RhSc5 in C2/m, gap: HSE06; Meep, on PBEsol; reticle-induced offset in best focus between two pitches: 13.5 nm; contrast of the reticle's dense line/space pattern: 93.0 %